We ran r²SCAN on La2Pt3AlSi4 (P-4m2) and found that its energy above hull (E_hull) is 16 meV/atom, its cohesive energy of the solid is 5.81 eV per atom, its total DOS at the Fermi energy is 0.34 per eV per atom, its γ_bare is 8.0 mJ/(mol K²), its mass per unit volume is 9.05 g/cm^3 and its energy of formation including the spin-orbit interaction is -1.092 eV per atom.